First-principles data

r2SCAN+rVV10 gives WSeS (tungsten sulfoselenide) (P-3m1) a specific heat at 300 K of 0.226 J/(g K).
r2SCAN meta-GGA gives ceria (CeO2) (Fm-3m) a specific heat at 300 K of 0.370 J/(g K).
r2SCAN meta-GGA gives ZnAlPSe (R3m) a specific heat at 300 K of 0.439 J/(g K).
r2SCAN meta-GGA predicts that TiSn3O8 (Immm) has a specific heat at 300 K of 0.421 J/(g K).
r2SCAN meta-GGA gives Al4TiO8 (C2/m) a specific heat at 300 K of 0.759 J/(g K).
r2SCAN meta-GGA predicts that Y6WO12 (R-3) has a specific heat at 300 K of 0.417 J/(g K).
r2SCAN meta-GGA gives Ca4Bi2O9 (P-3c1) a specific heat at 300 K of 0.426 J/(g K).